Simulation summary

Calculations on Li2MnO2F (space group Cc) with LDA+U (remark: another spin order may be lower) yield a net magnetic moment of 4.00 μB per formula unit.

With r2SCAN meta-GGA, we obtain for FeCo2Pd (space group P3m1) (remark: another spin order may be lower) a net magnetic moment of 7.1 μB per formula unit.

Calculations on AlSbI6 (space group C2/m) with r2SCAN+D4 yield a net magnetic moment of 0.00 μB per formula unit.

Calculations on Ti7Sn4 (space group C2/m) with r2SCAN+rVV10 (remark: the magnetic order is undecided) yield a net magnetic moment of 1.08 μB per formula unit.

Calculations on Cu3Mo2O9 (space group Pnma) with r2SCAN meta-GGA yield a net magnetic moment of 0.00 μB per formula unit.

With PBE+U, we obtain for MgCdFeF6 (space group C2/c) (remark: another spin order may be lower) a net magnetic moment of 4.00 μB per formula unit.

Calculations on LiNiN (space group P-6m2) with DFT (PBEsol) yield a net magnetic moment of 0.00 μB per formula unit.

Calculations on CdZn4Se5 (space group I-4) with r2SCAN meta-GGA yield a net magnetic moment of 0.00 μB per formula unit.